Simulation summary

compound	space group	method	effective hole mass parallel to b [m_e]	hole eff. mass (a direction) [m_e]
Mo2Br8Cl	#12	r²SCAN+U+rVV10	1.1	1.8